Ba2O6TiZr in Fm-3m
functional: r2SCAN meta-GGA
αe: 2.31
electron polaron binding energy: 189 meV
electron polaron effective mass: 1.2 m_e
hole Fröhlich parameter αh: 3.37
binding energy E_pol of a hole polaron: 280 meV
effective mass of the hole polaron: 4.2 m_e

BaCu4S4 in I4/m
functional: r2SCAN meta-GGA
mean atoms-in-molecules (AIM) charge on Ba: 1.46 e
mean atoms-in-molecules (AIM) charge on Cu: 0.58 e
mean atoms-in-molecules (AIM) charge on S: -0.95 e